crystal & space group & case & theory & remark & result \\
\hline
ZrO$_2$ covered by AlSr & - & - & r2SCAN with HSE06 band edges & a learned potential made the glass; doubtful & Φ$_{Bp}$ 4.43 eV \\
Sc$_2$CoIr$_5$B$_2$ & P4/mbm & (210) surface plane, no spin & r²SCAN & - & E$_{surf}$ 2.53 J/m² \\
Cs3BS3 & P21/c & - & HSE06 & - & calculated smallest valence-to-conduction band separation at the same k-point 3.54 eV; calculated band gap in the presence of spin-orbit coupling 3.53 eV \\
bcc Na (110)/rhombohedral MoB$_2$ (10$\bar{1}$1) junction, coincidence cell 2 & - & - & r2SCAN+rVV10 & - & work of separation per unit area 1.72 J/m²; shortest nearest-neighbour distance across the interface 2.55 Å; contact potential difference Φ(Na) − Φ(MoB$_2$) -2.26 eV \\
Dy$_2$MoO$_6$ (dysprosium oxymolybdate) & C2/c & - & r²SCAN & 4f levels left out & E$_{hull}$ 0.0 meV atom⁻¹; mass density 7.53 g/cm3 \\
CaGaN & P4/nmm & - & r2SCAN + SOC & The undoped crystal's own electrons and holes change the coefficient by 10 μV/K or more up to 10²¹ per cm³ at 300 K, up to 10²¹ at 600 K and up to 10²¹ at 900 K, and the second set's often at heavier doping and lower temperature too. Those values, of which some even have their sign reversed, hang on the overlap, and on giving electrons and holes the same relaxation time. r2SCAN can close a real gap. HSE06 gives these bands no gap & intrinsic conductivity per unit relaxation time (σ/τ) at T = 300 K 360 ×10¹⁸ per Ω m s; intrinsic conductivity per unit relaxation time (σ/τ) at T = 600 K 360 ×10¹⁸ per Ω m s; intrinsic conductivity per unit relaxation time (σ/τ) at T = 900 K 360 ×10¹⁸ per Ω m s \\
ordered In0.25Ga0.25Al0.5P0.5Sb0.5 & P2 & +2.4% biaxial strain in the (001) plane, other dimensions held & HSE06 & without LO-TO splitting & highest phonon wavenumber at q = 0 (without LO–TO splitting) 357 cm-1 \\
tetragonal AISe & - & Mg$_{\mathrm{In}}$, in the growth that favours it most & r2SCAN+rVV10 with HSE06 band edges & - & defect formation enthalpy with the Fermi energy at midgap 0.50 eV \\
Ag$_2$Ga$_2$Bi & P4/mbm & - & r²SCAN & - & main component V$_{zz}$ of the EFG tensor at Bi -7.94 ×10²¹ V/m²; (V$_{xx}$ − V$_{yy}$)/V$_{zz}$ at the Bi site 0.00; magnitude of e²qQ/h at the Bi site 81.0 MHz; max. NQR freq. (Bi) 13.5 MHz \\
Tl2CaO4 & Cmcm & - & r²SCAN & - & Tl 6s orbital occupancy per atom 0.8; VBM-referenced center of mass of the occupied Tl 6s partial DOS -5.35 eV; Tl 6p orbital occupancy per atom 0.7; VBM-referenced center of mass of the occupied Tl 6p partial DOS -3.07 eV; O 2p orbital occupancy per atom 5.0; VBM-referenced center of mass of the occupied O 2p partial DOS -2.08 eV \\
HgC$_4$F$_6$ & P$\bar{1}$ & - & rev-vdW-DF2 & - & mass density 3.74 g/cm3; formation energy ΔE$_{cp}$ relative to the most competing phases 485 meV atom⁻¹ \\
H_i at the TiC(111)/4H-SiC(000$\bar{1}$) interface & - & 3.05×10¹⁴ per cm² & r²SCAN & the cell has a built-in field; a lone dopant may differ; an idealized interface; this method failed its lab check on Si and Ge & barrier height for electrons (Φ$_B$,n) 0.49 eV; p-type Schottky barrier height 2.11 eV \\
MnFeRh$_4$Ga$_2$ & P4/mmm & - & r²SCAN & - & shear modulus of elasticity 105 GPa; elastic modulus 269 GPa; Poisson's coefficient ν 0.29; mass density 10.2 g/cm3; bulk modulus B 210 GPa; A^U 0.15 \\
Ni$_9$ZnAs$_2$ & I4/mmm & - & r²SCAN & - & main component V$_{zz}$ of the EFG tensor at Zn -0.59 ×10²¹ V/m²; (V$_{xx}$ − V$_{yy}$)/V$_{zz}$ at the Zn site 0.00; magnitude of e²qQ/h at the Zn site 1.75 MHz; max. NQR freq. (Zn) 0.525 MHz; main component V$_{zz}$ of the EFG tensor at As 0.46 ×10²¹ V/m²; (V$_{xx}$ − V$_{yy}$)/V$_{zz}$ at the As site 0.00 \\
film of cubic BaSe (100) on cubic BaS (100) & - & - & r2SCAN+rVV10 with HSE06 band edges & - & valence band lineup (BaSe measured from BaS) 0.777 eV; conduction band lineup (BaSe measured from BaS) 0.379 eV \\
KNa4CuO2Se & P4/mmm & +3% uniaxial strain along [001] & r²SCAN & - & elastic strain energy 4.488 meV atom⁻¹; axial stress under uniaxial loading (tensile positive) 2.206 GPa \\